When 99Ru Mössbauer spectroscopy of Y$_2$NbRu$_3$ (space group Cmmm) is calculated with r²SCAN, the site-averaged isomer shift δ$_{IS}$ (rel. to Ru metal) is -0.10 mm/s.

When Sn$_2$BiScSe$_2$S$_3$ (space group Cm) (+1.2% biaxial strain in the (001) plane) is calculated with r²SCAN, the hole conductivity effective mass (directional harmonic mean) is 0.341 m₀, the strain energy E$_s$ is 1.986 meV atom⁻¹ and the mean in-plane stress σ$_∥$ (positive = tensile) is 1.034 GPa.

We ran GGA-PBEsol on Bi substituting for Al (site 4 of 4) in kyanite (Al2SiO5) (space group P-1) (1 in 8) (remark: doubtful: the cell isn't fully relaxed) and found that its ΔE$_{sub}$ is 7.08 eV.

We ran r²SCAN on Ni15GaSi4 (space group P4/mmm) and found that its average Bader charge of Ni is -0.15 e, its average Bader charge of Ga is 0.46 e and its average Bader charge of Si is 0.46 e.

We ran HSE06+D3(BJ) on LuOI (space group P4/nmm) and found that its computed minimum direct band gap is 4.479 eV.

When P63/mmc Zr(0001) on R-3m NaLuS2(0001), fit 3 is calculated with r2SCAN+rVV10 (remark: this method failed a lab check: work of separation), the W$_{sep}$ is 0.418 J/m².

We ran r²SCAN on CaAg2SbS4 (space group I-4m2) and found that its average volume per atom is 21.0 Å3/atom.

When C$_4$H$_{10}$ClNO$_3$ (space group P2$_1$) is calculated with r2SCAN+rVV10, the E above hull is 181 meV atom⁻¹, the energy of cohesion is 4.17 eV/atom and the mass per unit volume is 1.38 g/cc.

We ran PBEsol+DMFT on CaTi$_2$In$_4$ (space group I4/mmm) and found that its largest persistent d-electron local moment in the paramagnet is 0.491 μB, its maximum equal-time d-shell moment is 1.739 μB and its quasi-particle mass in units of the bare band mass is 1.345.

We ran EV93 on Mn3Ge (space group P63/mmc) and found that its net magnetization is 1.21 μ_B/atom. In experiments on Mn3Ge (D0_22, I4/mmm), the saturation moment per atom is 0.23 μB (298 K, composition Mn3.4Ge).

We ran r2SCAN+U on CrVWO$_6$ (space group P-31c) and found that its minimum tungsten–oxygen bond distance d$_{min}$ is 1.92 Å, its minimum chromium–oxygen bond distance d$_{min}$ is 1.98 Å and its minimum vanadium–oxygen bond distance d$_{min}$ is 2.04 Å.

When LuVNO (space group P4/mmm) is calculated with PBE0, the net magnetization is 0.00 μ_B/atom.

We ran r2SCAN+U on Ba$_3$Fe$_2$NbO$_9$ (space group P-3m1) (at 300 K) (remark: metallic, and in good metals electrons carry most of the heat; the lattice part leaves out scattering by electrons, so may be too high) and found that its grain-interior phonon thermal conductivity parallel to a at 100 nm grain size is 3.4 W/m·K, its lattice thermal conductivity κ$_L$ of an individual 100 nm crystallite along the b axis is 3.4 W/m·K and its lattice contribution to the thermal conductivity along c within one grain of size 100 nm is 3.3 W/m·K.

We ran r2SCAN+rVV10 on the (10-1) surface of C8H18Cu3N12O6S2 (space group P-1) (ending in N over CuHO) and found that its outward relaxation of surface N atoms relative to the slab center is -0.47 Å.

We ran r2SCAN+rVV10 on Y5Te4Se (space group I4/mmm) and found that its Y-4d N(E$_F$) per eV per Y atom is 0.74, its Te-5s N(E$_F$) per eV per Te atom is 0.007, its Te-5p N(E$_F$) per eV per Te atom is 0.089 and its Se-4p N(E$_F$) per eV per Se atom is 0.044.

We ran r²SCAN on LaY$_2$Si$_4$ (space group Immm) and found that its C$_{11}$ is 179 GPa, its C$_{12}$ is 73.0 GPa, its C$_{13}$ is 29.5 GPa, its C$_{22}$ is 148 GPa, its C$_{23}$ is 48.3 GPa and its C$_{33}$ is 204 GPa.

When Ni$_6$PdPt (space group P4/mmm) is calculated with HSE, the computed E$_{gap}$ is 0.00 eV.

When TmMgInBr$_6$ (space group P-31c) is calculated with r2SCAN+rVV10 (remark: 4f levels left out), the E above hull is 28 meV atom⁻¹ and the mass per unit volume is 4.41 g/cc.

We ran MS-B86bl on the (010) GaAl$_2$N$_3$ surface (space group Cc) (14.1 Å film) and found that its surface IP is 5.61 eV.

We ran r2SCAN+rVV10 on Rb2AgSb (space group Cmcm) and found that its electric field gradient V$_{zz}$ at Sb is -9.20 ×10²¹ V/m², its Sb quadrupolar asymmetry parameter η$_Q$ is 0.71, its magnitude of C$_Q$(Sb) is 121 MHz and its Sb NQR frequency ν$_{NQR}$ (highest line) is 33.5 MHz.

When BeGeN$_2$ (space group Pna2$_1$) (at 300 K) is calculated with r²SCAN, the cutoff frequency for 50% of the phonon heat transport is 106 1/cm and the cutoff frequency for 90% of the phonon heat transport is 189 1/cm.

We ran r²SCAN on a dilute Zn impurity in CaPtAl (space group Pnma) (remark: it replaces Al) and found that its ΔH$_{soln}$ (at solute saturation) is 0.02 eV and its relaxation volume ΔV$_{rel}$ is -0.1 Å³ per solute atom.

When Pb3Zn3SeTe5 (space group Cm) is calculated with MACE-MPA-0 (machine-learned potential) (remark: doubtful: it relaxed to a cell whose proportions differ from the given one's by over 8%), the average volume per atom is 35.8 Å3/atom.

When C10H16O4S2 (space group P-1) is calculated with HSE, the computed E$_{gap}$ is 4.76 eV.